First-principles data

According to r²SCAN, Sc6P2N [P2_1/c] has an elastic constant (C11) of 150 GPa, an elastic constant (C12) of 64.2 GPa, an elastic constant (C13) of 42.4 GPa, an elastic constant (C22) of 182 GPa, an elastic constant (C23) of 74.4 GPa and an elastic constant (C33) of 160 GPa.
According to r²SCAN, MgCu5Al2 [P4/mmm] has an elastic constant (C11) of 236 GPa, an elastic constant (C12) of 25.1 GPa, an elastic constant (C13) of 109 GPa, an elastic constant (C33) of 148 GPa, an elastic constant (C44) of 105 GPa and an elastic constant (C66) of 20.9 GPa.